Computed values

Pb4SeS3 (R-3m), (01-18)-oriented surface by r2SCAN meta-GGA => valence band maximum below the vacuum level 4.66 eV
lanthanum copper oxyselenide (P4/nmm), (100)-oriented surface, terminated by LaCuOSe over LaCuOSe, from the bulk band edges by HSE06 hybrid DFT => valence band maximum below the vacuum level 4.21 eV